DFT results

- cesium tetrafluoroarsenite (space group No. 113): r2SCAN ΔHf -2.6 eV atom⁻¹
- RhIrS3 (rhodium iridium sulfide) (space group No. 13): r2SCAN ΔHf -0.6 eV atom⁻¹
- AuI (space group P42/ncm): r2SCAN+D4 electron DOS mass 1.37 m_0, minimum interband spacing to the next-higher band over near-edge electron states 0.00 eV, minimum directional electron effective mass 0.42 m_0, heaviest principal electron mass 0.57 m_0, interband spacing to the next-higher band at the electron band edge 0.09 eV, valence-band DOS effective mass 1.22 m_0
- Pb2BrI3 (space group P3m1), neutral Pb vacancy (next to 3 Br and 3 I), 24-atom cell, from the pure elements: SevenNet-l3i5+D3(BJ) (machine-learned potential) formation enthalpy 2.7 eV
- Li8OF3 (space group No. 166): r2SCAN+rVV10, from the Fermi surface average plasma frequency 3.94 eV
- C15 TaCo2: PBE modulus of rigidity (G) 122.6 GPa, Young's modulus 316 GPa
- WC-type molybdenum monocarbide, uniaxially strained by +1.5% along [11-20]: PBEsol D(E) averaged from about 0.2 eV below to about 0.2 eV above EF 0.212 states/eV per atom, mean Fermi velocity ⟨vF⟩ 5.702 10⁵ m/s, direction-averaged ωp 4.277 eV, orientationally averaged ρλ figure of merit 16.15 10⁻¹⁶ Ω m², strain energy 3.917 meV atom⁻¹, uniaxial tensile stress (negative in compression) 7.982 GPa
- α-germanium monotelluride, biaxially strained by +2.4% in the (0001) plane: PBE strain energy 8.113 meV atom⁻¹, ⟨σ∥⟩ (tension positive) 1.988 GPa
- NiSnS2Br2 (space group R-3m): r2SCAN+rVV10 splitting between the top two valence bands at the VBM 0.00 eV, minimum interband spacing to the next-higher band over near-edge electron states 0.61 eV, smallest energy separation to the next band among states near the valence band maximum 0.00 eV
- Ag4Cr5S10 (space group C2/m): r2SCAN+rVV10 ρ 4.65 g cm⁻³, ΔE vs. competing phases 43 meV atom⁻¹, cohesive energy per atom 3.99 eV atom⁻¹, total DOS at the Fermi energy 0.26 per eV per atom
- beta-cristobalite silicon dioxide (space group No. 122): PBEsol+D3 (remark: doubtful: it relaxed to a cell whose proportions differ from the given one's by over 8%) CBM effective mass 0.82 m_0 [experiment: SiO2 (amorphous): electron mass = 0.5 m_e (film, tunnelling effective mass, thermally grown thin oxide, Fowler-Nordheim tunnelling)]
- caesium tantalate (space group No. 160): r2SCAN ρ 8.12 g cm⁻³
- titanium (space group No. 191), under 12 GPa pressure: LAK mean Fermi velocity ⟨vF⟩ 2.282 10⁵ m/s
- intermetallic La4Th (space group No. 166): PBEsol with the coupling to phonons electronic specific heat coefficient γ 35.09 mJ/(mol K²)
- lithium bismuthate (space group No. 161): rev-vdW-DF2 cell volume per atom 12 Å³/atom
- RbCdHfTaO6 (space group P21/m): r2SCAN ρ 8.31 g cm⁻³, ΔE vs. competing phases 68 meV atom⁻¹, cohesive energy per atom 6.07 eV atom⁻¹
- TiNbCN (space group R3m): PBEsol basal-plane ρe-ph at 300 K 15.51 μΩ cm, phonon-limited resistivity along the c axis at 300 K 24.51 μΩ cm, dimensionless electron–phonon coupling λel-ph 0.606, electronic mean free path at T = 300 K 4.898 nm
- GdZrIr2H4 (gadolinium zirconium iridium hydride) (space group No. 38): r2SCAN cell volume per atom 12 Å³/atom
- InZrTaN4 (indium zirconium tantalum nitride) (space group No. 46): r2SCAN cell volume per atom 13 Å³/atom
- Mg2Zr2S5 (magnesium zirconium sulfide) (space group No. 164): PBE ΔHf -1.4 eV atom⁻¹
- SrBi2Se4 (strontium bismuth selenide), free-standing 2D crystal: HSE06+D3(BJ) computed band gap 1.8 eV
- Li3Co3Te2O12 (space group No. 2): r2SCAN+rVV10 (remark: the magnetic order is undecided) magnetization M 0.2 μ_B/atom
- ScTi2B6 (scandium titanium boride) (space group No. 166): PBEsol ΔHf -1.0 eV atom⁻¹
- GaAl2PAs2 (space group No. 156): PBEsol static εr 12